SCAN predicts that CrSnO2 (#166) has a near-Fermi-level density of states (DOS, window half-width ≈ 0.4 eV) of 0.115 states/eV per atom, a spin polarisation of the electronic states near the Fermi level of -0.97 % and a maximum spin magnetic moment on a single atom of 2.875 μ_B.
r2SCAN gives RhGeSb (#14) a mean net atomic charge of Rh from Bader analysis of -0.64 e, a mean net atomic charge of Ge from Bader analysis of 0.32 e and a mean net atomic charge of Sb from Bader analysis of 0.32 e.